Calculated properties

crystal & symmetry & functional & remark & K/G & longitudinal acoustic velocity [km/s] & transverse sound velocity [km/s] & Debye-averaged speed of sound [km/s] & characteristic Debye temperature Θ [K] & theoretical minimum κL [W m⁻¹ K⁻¹] \\
\hline
hexagonal ordered Sc2Sn0.5Si0.5C & P-6m2 & r²SCAN & metallic, and in good metals electrons carry most of the heat & 1.42 & 6.97 & 4.20 & 4.65 & 535 & 1.3 \\
tetragonal Ti8FeAg3 & P4/mmm & r²SCAN & metallic, and in good metals electrons carry most of the heat & 2.08 & 5.72 & 3.09 & 3.45 & 405 & 1.0 \\
tetragonal phosphorus pentafluoride & I4/m & r2SCAN+rVV10 & - & 1.40 & 4.07 & 2.46 & 2.72 & 362 & 1.0 \\
monoclinic Sr3In4Sn2 & C2/m & r²SCAN & metallic, and in good metals electrons carry most of the heat & 1.65 & 3.37 & 1.95 & 2.17 & 205 & 0.41 \\
hexagonal Y2MgN & P6_3/mmc & r²SCAN & metallic, and in good metals electrons carry most of the heat & 1.89 & 5.23 & 2.92 & 3.25 & 345 & 0.78 \\
rhombohedral Y3Pt7Ag2 & R-3m & r²SCAN & metallic, and in good metals electrons carry most of the heat & 3.36 & 4.11 & 1.90 & 2.14 & 240 & 0.62 \\
orthorhombic Mg2ZnO3 & Cmc2_1 & r²SCAN & - & 2.79 & 7.18 & 3.53 & 3.97 & 519 & 1.5 \\
trigonal YBiRuO6 & P-31c & r²SCAN & metallic, and in good metals electrons carry most of the heat & 1.68 & 5.28 & 3.04 & 3.38 & 424 & 1.1 \\
tetragonal Ti4AlSi7 & I-4m2 & r²SCAN & metallic, and in good metals electrons carry most of the heat & 1.18 & 8.52 & 5.38 & 5.92 & 725 & 1.8 \\
monoclinic C3H6ClNO & P2_1/c & r2SCAN+rVV10 & - & 2.49 & 3.93 & 2.01 & 2.25 & 313 & 0.97 \\
Zn5Ga2Al4 & C2/m & r²SCAN & metallic, and in good metals electrons carry most of the heat & 3.13 & 4.27 & 2.02 & 2.27 & 264 & 0.70 \\
orthorhombic Sr2Pd9Al16 & Immm & r²SCAN & metallic, and in good metals electrons carry most of the heat & 2.11 & 5.62 & 3.03 & 3.38 & 391 & 0.98 \\
orthorhombic TmSnGe & Cmcm & r²SCAN & metallic, and in good metals electrons carry most of the heat & 1.60 & 3.95 & 2.31 & 2.56 & 269 & 0.59 \\
tetragonal La2ScRh4Si3 & P-4m2 & r²SCAN & metallic, and in good metals electrons carry most of the heat & 2.75 & 5.25 & 2.60 & 2.92 & 329 & 0.84 \\
tetragonal LaPd2PtGe & I4mm & r²SCAN & metallic, and in good metals electrons carry most of the heat & 3.07 & 4.20 & 2.00 & 2.25 & 250 & 0.63 \\
Sr2Zn3Ga5 & Ibam & r²SCAN & metallic, and in good metals electrons carry most of the heat & 1.55 & 4.33 & 2.55 & 2.83 & 309 & 0.71 \\
triclinic La4CoSi & P-1 & r²SCAN & metallic, and in good metals electrons carry most of the heat & 2.69 & 3.03 & 1.51 & 1.69 & 163 & 0.35 \\
monoclinic chromium(III) tetraphosphate & P2_1/c & r2SCAN+U & - & 1.21 & 6.79 & 4.25 & 4.68 & 610 & 1.6 \\
rhombohedral ordered Hf0.25Zr0.75Nb2 & R3m & r²SCAN & metallic, and in good metals electrons carry most of the heat & 5.55 & 4.64 & 1.77 & 2.01 & 220 & 0.62 \\
NbOI2Br & C2 & r2SCAN+rVV10 & - & 1.57 & 2.54 & 1.49 & 1.65 & 159 & 0.32 \\
tetragonal BaCaLa2Co & P4/mmm & r²SCAN & metallic, and in good metals electrons carry most of the heat & 1.50 & 2.89 & 1.72 & 1.90 & 170 & 0.32 \\
monoclinic ScNbS4 & C2/m & r2SCAN+rVV10 & - & 1.43 & 4.61 & 2.78 & 3.07 & 331 & 0.74 \\
rhombohedral Cu3ScS3 & R-3 & r²SCAN & - & 2.07 & 5.50 & 2.98 & 3.33 & 391 & 1.0 \\
orthorhombic RuCu4Zn5 & Pmmm & r²SCAN & metallic, and in good metals electrons carry most of the heat & 3.40 & 4.75 & 2.18 & 2.46 & 314 & 0.93 \\
orthorhombic CaV3Sb4 & Fmmm & r²SCAN & metallic, and in good metals electrons carry most of the heat & 1.21 & 4.23 & 2.65 & 2.92 & 312 & 0.68 \\
rhombohedral Ca3Ag7Ga2 & R-3m & r²SCAN & metallic, and in good metals electrons carry most of the heat & 4.24 & 3.62 & 1.54 & 1.74 & 188 & 0.49 \\
orthorhombic HfTaNb6 & Amm2 & r²SCAN & metallic, and in good metals electrons carry most of the heat & 4.69 & 4.55 & 1.85 & 2.10 & 236 & 0.66 \\
tetragonal LaMnGa6 & P4/mmm & r²SCAN & metallic, and in good metals electrons carry most of the heat & 3.50 & 3.92 & 1.78 & 2.01 & 224 & 0.59 \\
tetragonal Au6ZnIn & P4/mmm & r²SCAN & metallic, and in good metals electrons carry most of the heat & 12.8 & 3.04 & 0.81 & 0.92 & 106 & 0.38 \\
monoclinic La6IrSe3S2 & C2/m & r2SCAN+rVV10 & metallic, and in good metals electrons carry most of the heat & 2.11 & 4.27 & 2.30 & 2.57 & 254 & 0.55 \\
SrGaNbO5 & C2/c & r²SCAN & - & 2.35 & 6.00 & 3.13 & 3.50 & 436 & 1.2 \\
cubic C12A7 electride & I-43d & r²SCAN & metallic, and in good metals electrons carry most of the heat & 1.95 & 8.17 & 4.51 & 5.03 & 608 & 1.6 \\